Computed values

With r2SCAN, we obtain for Na3MoO4Cl (space group P4/nmm) a total (electronic + ionic) dielectric constant of 6.0.

With PBEsol, we obtain for GaAlO3 (space group R-3) a total (electronic + ionic) dielectric constant of 12.4.

In the lab, BN (cubic) shows a static permittivity of 7.1 (polycrystal, 298 K, hot-pressed compact of crystallites, infrared reflectivity oscillator analysis). Calculations on BN (space group R3m) with HSE06 yield a total (electronic + ionic) dielectric constant of 4.2.

Calculations on Sr7ClF13 (space group P3) with r2SCAN yield a total (electronic + ionic) dielectric constant of 9.1.

Calculations on Cs2ZrF6 (space group P-3m1) with r2SCAN yield a total (electronic + ionic) dielectric constant of 7.5.

With r²SCAN+rVV10, we obtain for Cs2CuNbTe4 (space group Fddd) a total (electronic + ionic) dielectric constant of 7.8.

With PBEsol, we obtain for SrLaScO4 (space group I4mm) (lattice parameters set to SrLaAlO4 values) a total (electronic + ionic) dielectric constant of 24.0.

With r2SCAN, we obtain for RbNbB2O6 (space group Pmn21) a total (electronic + ionic) dielectric constant of 10.1.

With r2SCAN, we obtain for Cs2NaSbF6 (space group Fm-3m) a total (electronic + ionic) dielectric constant of 8.9.

With r²SCAN+D4, we obtain for BiCdO2I (space group P2_1/m) a total (electronic + ionic) dielectric constant of 14.6.

Calculations on Ba2NH (space group R-3m) with r²SCAN+rVV10 yield a total (electronic + ionic) dielectric constant of 29.9.

Experimentally, AlP (F-43m) has a static permittivity of 9.8 (300 K). With PBEsol, we obtain for wurtzite AlP (space group P63mc) a total (electronic + ionic) dielectric constant of 10.6.

Calculations on demicheleite-(Br) (BiSBr) (space group Pnma) ((100) plane strained biaxially by -1.5%) with PBE+D3(BJ) yield a total (electronic + ionic) dielectric constant of 31.6.

With r²SCAN+rVV10, we obtain for PdGeO3 (space group Pmma) a total (electronic + ionic) dielectric constant of 7.7.

With PBEsol, we obtain for BaSr2Al3Ge3H3 (space group R3) a total (electronic + ionic) dielectric constant of 20.3.

With r2SCAN, we obtain for ordered Cd0.2Zn0.8S0.6Se0.4 (space group R3m) a total (electronic + ionic) dielectric constant of 9.1.

Calculations on reedmergnerite (NaSi3BO8) with r²SCAN+rVV10 yield a total (electronic + ionic) dielectric constant of 5.7.

With r2SCAN, we obtain for ordered AlP0.5As0.5 (space group P3m1) (+1.5% uniaxial deformation along [11-20]) a total (electronic + ionic) dielectric constant of 9.9.

Calculations on Cs3RbH4 (space group Pm-3m) with PBEsol yield a total (electronic + ionic) dielectric constant of 11.2.

Calculations on In3AlO6 (space group R3) with LDA yield a total (electronic + ionic) dielectric constant of 12.3.

Calculations on TlAl2AsSe6 (space group P1) with r²SCAN+rVV10 yield a total (electronic + ionic) dielectric constant of 16.2.

With r²SCAN+rVV10, we obtain for spinel MgSc2Se4 (space group Fd-3m) a total (electronic + ionic) dielectric constant of 14.4.

With PBEsol, we obtain for B2NP (space group Pmc2_1) (remark: doubtful) a total (electronic + ionic) dielectric constant of 11.2.

Calculations on NaBaFeH7 (space group C222_1) with r2SCAN yield a total (electronic + ionic) dielectric constant of 8.9.